DFT results

Li2Ni3O6 in P-1 was studied in r2SCAN+U, where its electric field gradient V_zz at Li equals -0.106 ×10²¹ V/m², its η_Q(Li) equals 0.58, its Li NQCC (absolute value) equals 0.103 MHz and its max. NQR freq. (Li) equals 0.054 MHz.